MnCo3Ge2 in P-3m1, double counting: fixed, bands: r2scan, kelvin: 600 | r²SCAN+DMFT at 600 K with a fixed double counting, paramagnetic, with an assumed rate for phonons | resistivity at 600 K by DMFT 133 μΩ cm | Seebeck coefficient at 600 K by DMFT -39.7 μV/K